r²SCAN+rVV10 gives BeCl6PbTl2 in R3, no. 146 a ΔE_hull of 123 meV per atom, an E_coh per atom of 3.31 eV/atom, a density of 4.57 g/cm^3 and an E_form (SOC) of -1.286 eV/atom.
r²SCAN gives BCaO4Sc in P21/m, no. 11 a ΔE_hull of 86 meV per atom, an E_coh per atom of 6.65 eV/atom and a density of 3.66 g/cm^3.
r²SCAN gives Na2NpPuS4 in P2/m, no. 10 a ΔE_hull of 0.0 meV per atom, an E_coh per atom of 4.64 eV/atom, a density of 5.68 g/cm^3 and an E_form (SOC) of -1.891 eV/atom.
r²SCAN+rVV10 gives C18H14ClP in P-1, no. 2 a ΔE_hull of 200 meV per atom, an E_coh per atom of 5.17 eV/atom and a density of 1.40 g/cm^3.